Calculated properties

formula, symmetry, case, theory, remark, ΔE for site exchange of a nearby atom pair [eV]
ordered Mg0.5Zn0.5Se, "P-4m2, No. 115", "Mg/Zn site exchange, charge: 0", r²SCAN+rVV10, -, -0.06
ZrS3, "Cmcm, No. 63", "S/Zr site exchange, charge: 0", r²SCAN+rVV10, "ends as another defect, in which an exchanged atom lies far from the site that it was given", 4.07
gamma2-Mn5Al8, R3m, "Al and Mn on each other's sites, charge: 0", r²SCAN, -, -1.41
AgCu2PS4, Pmn21, "Ag and Cu on each other's sites, charge: 0", r²SCAN, -, 0.29
Gd2WO6, "P212121, No. 19", "Gd/W site exchange, charge: 0", r²SCAN, -, 3.37
SrNb4O11, "P6322, No. 182", "Nb/Sr site exchange, charge: 0", r²SCAN, -, 3.51
TiMoC2, "R3m, No. 160", "Mo/Ti site exchange, charge: 0", r²SCAN, -, 1.65
paramelaconite (Cu4O3), -, "Cu/O site exchange, charge: 0", r²SCAN, "ends as another defect, in which an exchanged atom lies far from the site that it was given", 4.81
C4H8N2O3, P21/c, "N and O on each other's sites, charge: 0", r²SCAN+rVV10, -, 1.40
Ti3TaC4, "Cmmm, No. 65", "Ta/Ti site exchange, charge: 0", r²SCAN, -, -0.03
Sr2Bi2O5, "Pnma, No. 62", "Bi/Sr site exchange, charge: 0", r²SCAN, -, 1.58
Ti4CN3, "P2/c, No. 13", "C/N site exchange, charge: 0", r²SCAN, -, 0.04
LaScGe, "I4/mmm, No. 139", "La/Sc site exchange, charge: 0", r²SCAN, -, 1.65